monoclinic Ta4WSe10 (Cm, No. 8), two-dimensional (2D) nanosheet, 1-layer slab / r²SCAN+D3(BJ) / vacuum work function: 5.40 eV
As2Te (P-3m1) / r²SCAN+rVV10 / Im ε_inter at ħω = 3 eV: 15 / Im ε_inter at ħω = 5 eV: 5.1
Ruddlesden–Popper Sr4V3O10(101) slab, O termination above Sr, O, Sr and O / r2SCAN meta-GGA / vacuum work function: 2.86 eV
Heusler Ru2TiGa (Fm-3m), 99Ru Mössbauer spectrum / r2SCAN meta-GGA / Ru isomer shift relative to Ru metal: -0.35 mm/s / quadrupolar coupling constant at the Ru nucleus: 0.00 mm/s
wurtzite BP (P63mc, No. 186) / G0W0+BSE / real part of the complex refractive index at 589 nm with excitonic effects: 3.093; vs observed: BP (F-43m): refractive index 3.3 (at 496 nm, 298 K, Brewster angle)
Ca3Au (Pnma), (010) surface, ending in Ca over CaAu / r2SCAN meta-GGA / scalar surface stress ½ Tr f (positive if tensile): 0.4 N/m
orthorhombic AgAlSe2 (Pna21, No. 33), temperature: 300 / HSE06 hybrid DFT / c-axis lattice thermal conductivity at 300 K from the Boltzmann transport equation with HSE06: 1.11 W m-1 K-1
trigonal RbLiCrO4 (P31c, No. 159), valence-band holes / r²SCAN + spin-orbit coupling / Seebeck coefficient at 300 K and a carrier concentration of 1e+18 cm⁻³: 754 uV/K / Seebeck coefficient at 300 K and a carrier concentration of 1e+19 cm⁻³: 556 uV/K / Seebeck coefficient at 300 K and a carrier concentration of 1e+20 cm⁻³: 360 uV/K / Seebeck coefficient at 300 K and a carrier concentration of 1e+21 cm⁻³: 179 uV/K